ScCo2Hf (space group Fm-3m)
functional: DFT-HSE06
lowest optical phonon at the zone centre (negative if imaginary): 169.8 cm⁻¹

Ga5N3P2 (space group R3m)
functional: DFT-r2SCAN
lowest optical phonon at the zone centre (negative if imaginary): 66.22 cm⁻¹